At the MACE-MPA-0 (machine-learned potential) level, TiNb2Ru3 in P4/mmm shows a volume of the unit cell (6 atoms) of 93.12 Å³.
According to r2SCAN+U, Cs2MnPdCl6 in P4/mmm has a unit cell volume of 261.0 Å³ and a number of atoms in the cell of 10.
According to HISS, MoSe3 in Imma has a unit cell volume of 355.1 Å³ and a number of formula units Z of 4.
At the PET-MAD-S 1.6 (machine-learned potential) level, HfTi3Si4 in Pm shows a cell volume (8 atoms) of 123.0 Å³ and a volume per atom of 15.38 Å³.